DFT results

| compound | space group | case | functional | remark | result |
|---|---|---|---|---|---|
| Tl3FrI4 | Cmmm, orthorhombic | substitutional In on the Tl site (site 1 of 2), 1 in 12 | r2SCAN | - | lattice parameter a 10.35 Å; length of lattice vector b 14.55 Å; lattice parameter c 5.122 Å; average distance from the dopant site to its 6 nearest neighbors 3.472 Å; relative variation of the volume per atom -0.166 % |
| PtBa2O3 | Immm, orthorhombic | - | r2SCAN | has imaginary modes | most negative vibrational frequency of the lattice -172 cm-1; maximum phonon frequency 747 cm-1; frequency of the uppermost LO branch as q → 0 663 cm-1 |